iron(II) molybdate in I41md, transition: Néel
functional: HSE06 fit to orders
θ$_{CW}$ (HSE06, fit to magnetic configurations): -546 K